Calculated properties

PBEsol on HSE06 bands with spin–orbit coupling predicts that HfSiC₂ (P3m1) (ε_[0001] = -1%, uniaxial) has a longitudinal electron mobility (parallel to stress, 300 K) of 137.3 cm² V⁻¹ s⁻¹, a μh (300 K, directional average) of 12.61 cm² V⁻¹ s⁻¹, a longitudinal hole mobility μh (along the stress, T = 300 K) of 10.86 cm² V⁻¹ s⁻¹ and a 300 K mobility of holes averaged over directions perpendicular to the stress of 13.48 cm² V⁻¹ s⁻¹.